{"compound": "Er₂Co(SO₄)₂(TeO₃)₂", "space_group": "P1̄", "method": "r2SCAN+U", "cell volume (Z = 1) [Å³]": 281.0}
{"compound": "CsRbNa₂Cu₂P₂", "space_group": "Pm", "method": "r2SCAN", "cell volume [Å³]": 219.6, "number of formula units Z": 1}